Calculated properties

Q: What does BKS (force field) give for α-cristobalite silica?
A: The unit-cell volume is 158.1 Å³, the number of formula units Z is 4 and the volume per atom is 13.18 Å³.

Task: estimate the vdW-DF3-opt1 result for C5H2BrI2N (P21/c).
Answer: unit-cell volume (44 atoms) 764.6 Å³

Q: What does PET-OMat-S (machine-learned potential) give for N2TiZr (P4/mmm)?
A: The unit-cell volume is 44.09 Å³, the number of formula units Z is 1 and the volume per atom is 11.02 Å³.

Task: estimate the r²SCAN+rVV10 result for GaGeBi2 (P-3m1).
Answer: unit-cell volume 256.3 Å³ and number of formula units Z 2

Task: estimate the r²SCAN result for Au4HfZn (F-43m).
Answer: unit-cell volume (24 atoms) 451.0 Å³ and volume per atom 18.79 Å³

Task: estimate the r²SCAN result for AuCu3Sn2 (P-3m1).
Answer: unit-cell volume 99.01 Å³, number of atoms in the cell 6 and volume per atom 16.50 Å³

Q: What does OFR2 give for Ga2Ir2La (I4/mmm)?
A: The unit-cell volume (Z = 2) is 184.0 Å³ and the volume per atom is 18.40 Å³.

Q: What does GGA-PBEsol give for GaAlP2 (R3m)?
A: The unit-cell volume (hexagonal axes) is 246.5 Å³, the number of formula units Z is 3 and the volume per atom is 20.55 Å³.

Task: estimate the GGA-PBE result for GeSi (Pnma).
Answer: unit-cell volume 176.4 Å³ and number of atoms in the cell 8

Q: What does PET-OMAD-S (machine-learned potential) give for GeIr (Pnma)?
A: The unit-cell volume (Z = 4) is 123.0 Å³.

Q: What does PET-MAD-S 1.6 (machine-learned potential) give for niobium nitride (NbN) (P63mc)?
A: The unit-cell volume is 52.33 Å³ and the number of formula units Z is 2.

Task: estimate the r²SCAN result for CuNiTi (Pnma).
Answer: unit-cell volume (Z = 4) 151.4 Å³ and volume per atom 12.62 Å³